DFT results

Formula, Space group, Method, Remark, Result
Sc3TaRu4, I4/mmm, r²SCAN, -, net magnetic moment per f.u. 0.00 μB
LaC, #139, r²SCAN, -, magnetic moment 1.0 μB per formula unit
Zn5CuSiO8, #71, r2SCAN+D3(BJ), another spin order may be lower, net magnetic moment 1.01 μB per formula unit
MgHgSe2, #31, HSE, -, total spin moment per formula unit 0.00 μB